Simulation summary

r2SCAN+rVV10 with HSE06 band edges predicts that cubic Ge(100) with a cubic NaCl(100) overlayer, fit 3 has a valence band offset of NaCl with respect to Ge of -4.01 eV and a conduction band offset of NaCl with respect to Ge of 2.00 eV.
r2SCAN+rVV10 with HSE06 band edges gives P42/mnm SnO2(100) on F-43m ZnSe(110) a valence band offset of SnO2 with respect to ZnSe of -2.29 eV and a conduction band offset of SnO2 with respect to ZnSe of -1.78 eV.
r2SCAN+rVV10 with HSE06 band edges predicts that tetragonal PrSF(001) with a cubic NaBr(100) overlayer (remark: 4f levels left out) has a valence band offset of NaBr with respect to PrSF of -1.38 eV and a conduction band offset of NaBr with respect to PrSF of 1.89 eV.
r2SCAN+rVV10 gives tetragonal CuInSe2(110) with a cubic CuBr(110) overlayer (remark: not checked against measurements) a valence band offset of CuBr with respect to CuInSe2 of 0.17 eV and a conduction band offset of CuBr with respect to CuInSe2 of 1.03 eV.